First-principles data

Cd4MnTe4Se [I-4] by r2SCAN+rVV10 → effective hole mass parallel to the ab plane 1.1 m_0, c-axis hole mass mh,c 0.81 m_0
CsK2AgI4 [Cmcm] by r2SCAN+rVV10 → average QTAIM atomic volume of Cs 42.4 Å3, average QTAIM atomic volume of K 22.2 Å3, average QTAIM atomic volume of Ag 25.5 Å3, average QTAIM atomic volume of I 57.6 Å3